DFT results

We ran DFT-r2SCAN on LaOS (Cmce, #64) and found that its density is 5.29 g/cm³, its energy above competing phases is -2 meV/atom and its cohesive energy is 6.14 eV/atom.
We ran r²SCAN+rVV10 on TiOF (P21/c, #14) (remark: the magnetic order is undecided) and found that its largest atomic moment is 0.68 μB, its magnetisation is 0.34 T, its size of the spin polarisation at Fermi level is 100 % and its lead of parallel spins over the best other order is 2 meV per magnetic atom.